Calculated properties

Boltzmann equation in r²SCAN gives F₈Hg₂Sr [I4̄, #82] (temperature: 300) a mean phonon Γ/ω at room temperature (r2SCAN BTE) of 7.81 % and a fraction of the phonon thermal conductivity carried by interband tunneling at room temperature (r2SCAN BTE) of 59.69 %.